First-principles data

cubic Mo6GaGe (No. 200) by SCAN => unit cell volume 119.3 Å³, number of formula units Z 1
tetragonal CaMgZn2Al (No. 119) by DFT-PBEsol => cell volume V 202.4 Å³, number of atoms in the cell 10
tetragonal zirconium orthosilicate (No. 119) by DFT-PBEsol => unit-cell volume (12 atoms) 136.6 Å³
CdZnS2 (P-4m2) by PET-OMat-S (machine-learned potential) => unit cell volume 92.08 Å³, number of atoms in the cell 4
hexagonal NaHf4GaPb2N2 (No. 194) by DFT-r2SCAN => cell volume V 365.6 Å³, number of formula units Z 2
tetragonal VWO5 (No. 107) by DFT-r2SCAN => unit cell volume (Z = 2) 231.7 Å³
monoclinic CsLaP4O12 (No. 4) by DFT (LDA) => cell volume (Z = 2) 568.1 Å³
Al5P4Sb (Imm2) by DFT-PBEsol => volume of the conventional unit cell 439.5 Å³, number of formula units Z 2, volume per atom 21.97 Å³
C40 HfSn2 by DFT-r2SCAN => unit-cell volume 200.4 Å³, number of atoms in the cell 9
rhombohedral CaLa2RhS6 (No. 148) by SevenNet-0 (machine-learned potential) => unit-cell volume (hexagonal axes) 709.8 Å³, number of formula units Z 3
ScHf2Pt3 (P4/mmm) by AM05 => unit cell volume 106.1 Å³, number of formula units Z 1
tetragonal LiBiSn2O6 (No. 123) by DFT-r2SCAN => volume of the unit cell (Z = 1) 130.0 Å³, volume per atom 13.00 Å³
trigonal HfZrPtS6 (No. 156) by DFT (LDA) => unit cell volume (9 atoms) 178.0 Å³
FeOCl-type titanium nitride bromide by r2SCAN+D4 => conventional cell volume (Z = 2) 110.7 Å³
monoclinic GaAl3PAs3 (No. 8) by DFT-PBEsol => unit cell volume 354.7 Å³, number of atoms in the cell 16
C4H7BrINTe2 (Cc) by r2SCAN+D4 => volume of the unit cell (Z = 4) 1019 Å³
rhombohedral HfZr2Nb2N5 (No. 160) by MACE-MPA-0 (machine-learned potential) => unit-cell volume (hexagonal axes, 30 atoms) 348.6 Å³, volume per atom 11.62 Å³
rhombohedral Nb3VWC5 (No. 160) by AM05 => unit cell volume (hexagonal axes) 313.4 Å³, number of atoms in the cell 30
triclinic Cs4TcSiS6 (No. 1) by r2SCAN+rVV10 => unit cell volume 394.9 Å³, number of formula units Z 1
triclinic C17H15NO4 (No. 1) by rVV10 (remark: doubtful: the cell isn't fully relaxed) => cell volume V 342.2 Å³, number of atoms in the cell 37, volume per atom 9.249 Å³
CdCl2-type nickel diiodide by PBE+D3 => cell volume (hexagonal axes, Z = 3) 248.1 Å³
orthorhombic Sc3AlInN5 (No. 44) by PET-OMat-S (machine-learned potential) => cell volume V (20 atoms) 225.3 Å³, volume per atom 11.27 Å³
2H-copper(I) aluminate (No. 194) by DFT-PBEsol => unit cell volume (8 atoms) 79.41 Å³
Yb2WO6 (P2/c) by DFT-r2SCAN => volume of the conventional unit cell 431.3 Å³, number of formula units Z 4
monoclinic Al2VO5 (No. 15) by r2SCAN+U => unit cell volume (32 atoms) 294.1 Å³
monoclinic ZrMn5Zn3Sn (No. 8) by r2SCAN+rVV10 => conventional cell volume 313.8 Å³, number of formula units Z 2
orthorhombic CoNi4 (No. 71) by vdW-DF2 => unit cell volume (Z = 2) 117.1 Å³
trigonal Ca2Al3Zr14N19 (No. 156) by DFT-r2SCAN => volume of the conventional unit cell 459.4 Å³, number of formula units Z 1, volume per atom 12.09 Å³
tetragonal KLiAu (No. 129) by DFT-r2SCAN => unit-cell volume 162.2 Å³, number of atoms in the cell 6
cubic sodium metaantimonate (No. 221) by DFT-r2SCAN => cell volume V (Z = 1) 59.39 Å³
ZrTaW2C4 (C2/m) by MACE-MPA-0 (machine-learned potential) => cell volume V (Z = 2) 180.0 Å³, volume per atom 11.25 Å³
CmNi2 (Fd-3m) by TM => conventional cell volume (24 atoms) 352.2 Å³